## LiNbO6Sr3 (space group R-3c, no. 167)
r²SCAN results
(∂Eg/∂T)_V at 300 K: -0.70 meV/K
band gap ZPR at fixed lattice parameters: -590 meV
constant-volume vibrational band-gap renormalisation at 300 K: -690 meV

## zinc aluminate spinel (space group Fd-3m, no. 227)
r²SCAN results
lattice dilation term of the bandgap temperature coefficient at 300 K: -0.14 meV/K
implicit (lattice dilation) part of the zero-point bandgap correction: -72 meV
ΔEg(300 K) from thermal expansion (incl. zero-point): -90 meV

## Cu2HgSiSe4 (space group Pmn21)
r²SCAN results
(∂Eg/∂T)_V at 300 K: 0.01 meV/K
band gap ZPR at fixed lattice parameters: -26 meV
constant-volume vibrational band-gap renormalisation at 300 K: -16 meV

## niningerite (magnesium sulfide)
r²SCAN results
lattice dilation term of the bandgap temperature coefficient at 300 K: -0.12 meV/K
implicit (lattice dilation) part of the zero-point bandgap correction: -22 meV
ΔEg(300 K) from thermal expansion (incl. zero-point): -45 meV

## AsFHfO4 (space group C2/m, no. 12)
r²SCAN results
(∂Eg/∂T)_V at 300 K: -1.77 meV/K
band gap ZPR at fixed lattice parameters: -940 meV
constant-volume vibrational band-gap renormalisation at 300 K: -1262 meV

## cubic boron arsenide
r²SCAN results
(∂Eg/∂T)_V at 300 K: -0.18 meV/K
band gap ZPR at fixed lattice parameters: -98 meV
constant-volume vibrational band-gap renormalisation at 300 K: -124 meV